Computed values

Sr₃Al₃N₅ in P1̄ was studied in r2SCAN, where its bulk modulus B0 equals 113 GPa.
Ba₂ScAu₃Sb₄ in P4̄m2 was studied in r2SCAN+rVV10, where its bulk modulus B0 equals 65 GPa.